Computed values

We ran SevenNet-l3i5 (machine-learned potential) on RuCoGeSi [P21] and found that its cell volume is 103.8 Å³ and its number of atoms in the cell is 8.
We ran GGA-PBEsol on Cu2ZnCl4 [I-42m, No. 121] and found that its cell volume is 290.9 Å³, its number of formula units Z is 2 and its volume per atom is 20.78 Å³.
We ran r²SCAN on ScZrFeNi [P4mm, No. 99] and found that its cell volume is 64.12 Å³ and its number of formula units Z is 1.
We ran GGA-PBEsol on Ti2W3C2N3 [P-6m2, No. 187] and found that its cell volume (10 atoms) is 100.4 Å³.
When NaLi2MoF6 [R3] is calculated with r²SCAN, the cell volume (hexagonal axes) is 348.3 Å³, the number of atoms in the cell is 30 and the volume per atom is 11.61 Å³.
We ran Stillinger-Weber (force field) on Zn2SSe [P3m1, No. 156] and found that its cell volume is 170.6 Å³ and its number of formula units Z is 2.
When paramontroseite VO2 [Pnma] is calculated with GGA-PBE, the cell volume (Z = 4) is 130.8 Å³.
We ran r²SCAN on Nb4Mn3Fe [Pmmm, No. 47] and found that its cell volume (Z = 1) is 114.2 Å³ and its volume per atom is 14.28 Å³.
We ran PET-OMat-S (machine-learned potential) on Ta3Nb5 [Im-3m, No. 229] and found that its cell volume is 292.5 Å³ and its number of formula units Z is 2.
We ran r²SCAN on Bi6ZrO8(PO4)2 [C2] and found that its cell volume (50 atoms) is 714.5 Å³.
We ran r²SCAN on TiCoSi [P-62m, No. 189] and found that its cell volume is 115.6 Å³ and its number of formula units Z is 3.
We ran MACE-MPA-0 (machine-learned potential) on SrCaZrMnO6 [Pmmm, No. 47] and found that its cell volume (10 atoms) is 129.0 Å³ and its volume per atom is 12.90 Å³.